Computed values

CoGaAlO₄ (P4₁, #76) by r2SCAN+U shifted to the HSE06 gap → direct absorption edge (α = 1 μm⁻¹) 3.96 eV, theoretical E_onset − E_g 0.33 eV, direct absorption edge (α = 10 μm⁻¹) 5.31 eV, direct-transition absorption coefficient α(589 nm) 0.00 per μm, ideal solar conversion efficiency of a 0.5 micron thick PV cell without phonon-assisted absorption 0.1 %
MgNi₂Al(110) surface (P4/mmm, #123), 4.1 Å thick by r²SCAN → avg. NN distance r_NN 2.469 angstrom, vertical distance between the film's topmost and bottommost nuclei 2.492 angstrom, shortest interatomic contact 2.402 angstrom
V₃Mn₂Al₃ (Immm, #71) by r²SCAN (remark: metallic, and in good metals electrons carry most of the heat) → Pugh's ratio B/G 1.31, compressional wave velocity 6.58 km s⁻¹, transverse speed of sound 4.05 km s⁻¹, average sound velocity 4.47 km s⁻¹, Debye temperature (Θ_D) 551 K, κ_L,min 1.4 W/(m·K)
Cs₅Ge₂TeS₆ (P2₁/c, #14) by r²SCAN → shear modulus of elasticity 6 GPa, elastic modulus (E) 16 GPa
Sc₃Ru₄In (R3̄m, #166) by r²SCAN → ρλ along the worst axis 12.0 ×10⁻¹⁶ Ω m²
KTiTaO₅ (Pnma, #62) by r²SCAN → mean atomic volume 14.1 Å^3/atom
AlGe8As (R3m) by r2SCAN+rVV10 → ρ_calc 4.99 g/cc, energy relative to the most stable decomposition products 35 meV/atom, cohesive energy (E_coh) 4.02 eV atom⁻¹
FeOF (Pnma, #62) by r2SCAN+U → net magnetization 0.00 μB/atom
silver aluminum telluride (103) (I4̄2d)/silver gallium telluride (103) (I4̄2d) heterostructure, fit 3 by r2SCAN+rVV10 with HSE06 band edges (remark: not checked against measurements) → barrier height for holes going from AgAlTe₂ to AgGaTe₂ -0.30 eV, barrier height for electrons going from AgGaTe₂ to AgAlTe₂ 0.60 eV
TaSbO₅ (C2/c, #15), start: r²SCAN by GW (G0W0 from r2SCAN) → theoretical energy gap 4.85 eV
ordered CdSn₀.₅Ge₀.₅P₂ (I4̄, #82) by r2SCAN+rVV10 → ρ_calc 4.73 g/cc, energy relative to the most stable decomposition products 4 meV/atom, cohesive energy (E_coh) 3.20 eV atom⁻¹
KMn₂O(HPO₄)(PO₄) (P2₁/m, #11) by HSE06 → theoretical minimum direct band gap 2.44 eV